hexagonal SnTi₄₈Si₁₅ (space group P6̄m2) by r²SCAN → total magnetic moment per formula unit 0.00 Bohr magnetons
cubic ZnPd₂Si (space group Fm3̄m) by r²SCAN → net moment 0.00 μB/formula unit